Calculated properties

- NaSi2N3 (space group Cmc2_1): HSE06, without spin-orbit coupling computed absorber band gap in the cell 5.81 eV